[Tersoff (force field)] 33R-CSi (R3m, rhombohedral): cell volume (hexagonal axes) = 646.6 Å³, number of atoms in the cell = 66